Task: estimate the HSE06 hybrid DFT result for amorphous silicon yttrium oxynitride (Si0.78Y0.22O0.985N0.604) (remark: a learned potential made the glass).
Answer: theoretical gap with tail states 4.267 eV